Calculated properties

* monoclinic InTaO (Cm, monoclinic): r2SCAN magnetic moment per formula unit 0.00 μB